Calculated properties

| Compound | Space group | Functional | Result |
|---|---|---|---|
| PbZr4S8 (lead zirconium sulfide) | No. 166 | r²SCAN | unit cell volume (hexagonal axes) 979.3 Å³; number of atoms in the cell 39 |
| 1T-MoTe2 | No. 164 | rVV10 | volume of the conventional unit cell 79.76 Å³; number of atoms in the cell 3 |
| η-AuSn4 | Ccce | r2SCAN+D4 | cell volume V (Z = 4) 502.6 Å³ |
| Al6As3GaP4 | No. 160 | HSE06 | volume of the conventional unit cell (hexagonal axes, Z = 3) 901.0 Å³; volume per atom 21.45 Å³ |
| CsLiF2 | Fd-3m | r²SCAN | conventional cell volume (32 atoms) 565.1 Å³ |
| MgP4 (magnesium phosphide) | No. 14 | PET-OMAD-S (machine-learned potential) | unit-cell volume 192.8 Å³; number of formula units Z 2; volume per atom 19.28 Å³ |
| NbNi2Si2 | Fmmm | r²SCAN | cell volume 255.2 Å³; number of formula units Z 4 |
| W2PtAl5 intermetallic | No. 123 | PET-MAD-S 1.6 (machine-learned potential) | volume of the unit cell 120.9 Å³; number of formula units Z 1 |
| Ti9In3O2 (titanium indium oxide) | No. 12 | r²SCAN | unit cell volume 438.2 Å³; number of formula units Z 2 |
| HfSSe5Zr2 | No. 156 | rVV10 | volume of the conventional unit cell 228.8 Å³; number of atoms in the cell 9 |
| YSnF (yttrium tin fluoride) | No. 129 | PBEsol | unit-cell volume (6 atoms) 128.2 Å³ |
| Ni3Pd3Sn2 | Pmm2 | r²SCAN | unit cell volume (Z = 1) 115.4 Å³ |
| KNi2P2 (potassium nickel phosphide) | No. 139 | r²SCAN | unit cell volume 184.8 Å³; number of atoms in the cell 10; volume per atom 18.48 Å³ |
| AlAsGa2Sb2 | No. 156 | r²SCAN | unit cell volume (Z = 1) 162.3 Å³; volume per atom 27.05 Å³ |
| W6C5 (tungsten carbide) | No. 12 | SevenNet-0 (machine-learned potential) | cell volume 245.4 Å³; number of formula units Z 2; volume per atom 11.15 Å³ |
| cubic perovskite Br3CsGe | - | PBEsol | cell volume V 163.0 Å³; number of formula units Z 1; volume per atom 32.60 Å³ |
| Pb3SeTe2 | No. 187 | PBE | volume of the conventional unit cell 202.1 Å³; number of atoms in the cell 6 |
| Rb3Ag(CN)2 | P-3m1 | r²SCAN | cell volume V (8 atoms) 211.3 Å³ |
| Eu2H5 (europium hydride) | No. 141 | r²SCAN | unit cell volume (Z = 4) 324.2 Å³ |
| NaGaTe2 (sodium gallium telluride) | No. 140 | r2SCAN+rVV10 | unit cell volume (Z = 4) 454.7 Å³ |
| FeIr2Al8 intermetallic | No. 71 | r²SCAN | unit cell volume 322.3 Å³; number of atoms in the cell 22 |
| Be2MgS2Se2Zn | No. 3 | PET-OMat-S (machine-learned potential) | unit-cell volume 155.2 Å³; number of formula units Z 1 |
| Ta2VPd12 intermetallic | No. 87 | SevenNet-0 (machine-learned potential) | unit cell volume 462.4 Å³; number of formula units Z 2 |
| TiS5 (titanium sulfide) | No. 63 | r2SCAN+rVV10 | volume of the conventional unit cell 487.2 Å³; number of atoms in the cell 24 |